Calculated properties

PBEsol+DMFT at 600 K with a fixed double counting gives Zr2Ti2C3 in C2/m a relative DMFT spectral weight of the magnetic ions at the poorer gap edge (taken as 0 for no gap or a gap set by a wide band) of 0.00 % and an electronic heat capacity coefficient by DMFT of 7.42 mJ/(mol K²).
PBEsol+DMFT at 600 K with a fixed double counting gives HfNi2B2 in I4/mmm a relative DMFT spectral weight of the magnetic ions at the poorer gap edge (taken as 0 for no gap or a gap set by a wide band) of 0.00 % and an electronic heat capacity coefficient by DMFT of 6.30 mJ/(mol K²).
r2SCAN+DMFT at 600 K with a fixed double counting gives Hf6NiBi2 in P-62m a relative DMFT spectral weight of the magnetic ions at the poorer gap edge (taken as 0 for no gap or a gap set by a wide band) of 0.00 % and an electronic heat capacity coefficient by DMFT of 12.06 mJ/(mol K²).
PBEsol+DMFT at 600 K with a fixed double counting predicts that Ti3Zn in Pm-3m has a relative DMFT spectral weight of the magnetic ions at the poorer gap edge (taken as 0 for no gap or a gap set by a wide band) of 0.00 % and an electronic heat capacity coefficient by DMFT of 12 mJ/(mol K²).
r2SCAN+DMFT at 600 K with a fixed double counting gives NbV5AuSn in Pmm2 (double counting: fixed, bands: r2scan, kelvin: 600) a relative DMFT spectral weight of the magnetic ions at the poorer gap edge (taken as 0 for no gap or a gap set by a wide band) of 0.00 % and an electronic heat capacity coefficient by DMFT of 53.6 mJ/(mol K²).
PBEsol+DMFT at 600 K with a fixed double counting predicts that La12Ni6Au in Im-3 has a relative DMFT spectral weight of the magnetic ions at the poorer gap edge (taken as 0 for no gap or a gap set by a wide band) of 0.00 % and an electronic heat capacity coefficient by DMFT of 57 mJ/(mol K²).
r2SCAN+DMFT at 600 K with a fixed double counting gives Ba2NiZn in P63/mmc (double counting: fixed, bands: r2scan, kelvin: 600) a relative DMFT spectral weight of the magnetic ions at the poorer gap edge (taken as 0 for no gap or a gap set by a wide band) of 0.00 % and an electronic heat capacity coefficient by DMFT of 5.56 mJ/(mol K²).
PBEsol+DMFT at 600 K with a fixed double counting predicts that Zr2Fe3Si in P63/mmc (double counting: fixed, bands: pbesol, kelvin: 600) has a relative DMFT spectral weight of the magnetic ions at the poorer gap edge (taken as 0 for no gap or a gap set by a wide band) of 0.00 % and an electronic heat capacity coefficient by DMFT of 96.0 mJ/(mol K²).